Computed values

(10-11) ilmenite-type CuVO3 surface [R-3, no. 148], terminated by O over Cu
functional: r²SCAN
filled surface states above valence top: 0.12 eV
tensile surface stress averaged over directions: -0.2 N/m

(11-20) rhombohedral BaTiO3 surface, terminated by a half-occupied layer of O over BaTiO
functional: r²SCAN
filled surface states above valence top: 0.21 eV
tensile surface stress averaged over directions: 0.1 N/m

(0 0 1) triclinic MgGe2O5 surface [P-1, no. 2], terminated by a half-occupied layer of GeO2 over O
functional: r²SCAN
filled surface states above valence top: 0.36 eV
empty surface states below conduction bottom: 0.36 eV
tensile surface stress averaged over directions: 2.1 N/m

BaMnAsF [P4/nmm], (101) surface, ending in As over MnF
functional: r²SCAN
filled surface states above valence top: 0.20 eV
tensile surface stress averaged over directions: 0.3 N/m

(1 0 1) monoclinic LiNb3O8 surface [P21/c, no. 14], terminated by 4 O over 4 O and LiNb3
functional: r²SCAN
filled surface states above valence top: 0.49 eV
empty surface states below conduction bottom: 0.25 eV
tensile surface stress averaged over directions: -0.8 N/m

In6WO12 [R-3], (10-11) surface, ending in InO2 over In
functional: r²SCAN
filled surface states above valence top: 0.58 eV
tensile surface stress averaged over directions: -1.1 N/m

(0 0 1) wolframite InNbO4 surface, terminated by O over O and InNb
functional: r²SCAN
filled surface states above valence top: 0.41 eV
empty surface states below conduction bottom: 0.14 eV
tensile surface stress averaged over directions: 1.3 N/m

(10-11) hexagonal LiMg4Ru2H13 surface [P63/mmc, no. 194], terminated by MgH over MgH3
functional: r²SCAN
filled surface states above valence top: 0.70 eV
empty surface states below conduction bottom: 0.40 eV
tensile surface stress averaged over directions: 0.1 N/m